DFT results

CaGaSi [Pmmm] by r²SCAN+SOC → conventional cell volume (Z = 2) 128.5 Å³
Li3Cu3NAs [Pmmm] by PET-OMAD-S (machine-learned potential) → conventional cell volume (8 atoms) 156.5 Å³
Tl4BaSI4 [I4/mmm] by r²SCAN → conventional cell volume (20 atoms) 821.2 Å³
Sc2CO [P-6m2] by MACE-MPA-0 (machine-learned potential) → conventional cell volume (4 atoms) 55.12 Å³
Cs2NaWF6 [Fm-3m] by r²SCAN → conventional cell volume (40 atoms) 685.0 Å³
Cd3S2Te [Imm2] by SevenNet-l3i5 (machine-learned potential) → conventional cell volume (12 atoms) 350.6 Å³, volume per atom 29.21 Å³
SrNdFeO4 [I4mm] by r²SCAN+U → conventional cell volume 186.1 Å³, number of formula units Z 2
RhAuBi6 [R-3] by r²SCAN+rVV10 → conventional cell volume (hexagonal axes) 671.5 Å³, number of formula units Z 3
V5Pt [C2/m] by HSE → conventional cell volume 158.8 Å³, number of formula units Z 2
LiCu2Ag2Zn4 [Immm] by SevenNet-0 (machine-learned potential) → conventional cell volume (18 atoms) 265.3 Å³
BaMnPAs [I4/mmm] by GGA-PBEsol → conventional cell volume 354.3 Å³, number of atoms in the cell 16, volume per atom 22.14 Å³
Pt9CuIn2 [P4/mmm] by r²SCAN → conventional cell volume (12 atoms) 187.3 Å³, volume per atom 15.61 Å³
CaMnSi [P4/nmm] by MACE-MPA-0 (machine-learned potential) (remark: doubtful: it relaxed to a cell whose proportions differ from the given one's by over 8%) → conventional cell volume (6 atoms) 124.5 Å³
Bi12GeO20 [I23] by revTPSS → conventional cell volume 1045 Å³, number of formula units Z 2, volume per atom 15.83 Å³
Ca2MgPt2Sn3 [Cm] by r²SCAN → conventional cell volume 360.0 Å³, number of atoms in the cell 16
SrAu2Ge2 [I4/mmm] by r²SCAN → conventional cell volume (10 atoms) 221.8 Å³, volume per atom 22.18 Å³
LaAlH6 [R-3m] by r²SCAN → conventional cell volume (hexagonal axes, 24 atoms) 232.1 Å³, volume per atom 9.670 Å³
Ca4Sn2N [I41/amd] by GGA-PBEsol → conventional cell volume 668.3 Å³, number of atoms in the cell 28, volume per atom 23.87 Å³
LiHf3N4 [I-43m] by r²SCAN → conventional cell volume 726.4 Å³, number of atoms in the cell 64
2H-AgInO2 by r²SCAN → conventional cell volume 118.0 Å³, number of formula units Z 2
CaRhSiN [P4/nmm] by GGA-PBEsol → conventional cell volume 123.6 Å³, number of formula units Z 2
Hf3B2N2 [R3m] by r²SCAN → conventional cell volume (hexagonal axes) 231.2 Å³, number of formula units Z 3, volume per atom 11.01 Å³
MnFeHfN3 [Cmc21] by r²SCAN → conventional cell volume 283.9 Å³, number of atoms in the cell 24
rocksalt ZrN [Fm-3m] by GGA-PBE → conventional cell volume (Z = 4) 96.96 Å³
BaZn2AgSi [I4mm] by HSE → conventional cell volume (10 atoms) 221.7 Å³
Rb2CdGeSe4 [C2] by r²SCAN → conventional cell volume 1576 Å³, number of formula units Z 6
Sr2TiSnO6 [I4/m] by WC → conventional cell volume (20 atoms) 253.4 Å³
Zn2In2O5 [R3m] by HSE → conventional cell volume (hexagonal axes, Z = 3) 348.6 Å³, volume per atom 12.91 Å³
AuCu2Sn4 [R-3m] by r²SCAN → conventional cell volume (hexagonal axes, 21 atoms) 445.7 Å³
matlockite-type BaFCl [P4/nmm] by GGA-PBE → conventional cell volume 141.1 Å³, number of formula units Z 2, volume per atom 23.52 Å³
Mg2AsP7 [P1] by HSE → conventional cell volume (10 atoms) 199.9 Å³
Cs2Al2SO3 [R-3m] by GGA-PBE → conventional cell volume (hexagonal axes) 502.9 Å³, number of atoms in the cell 24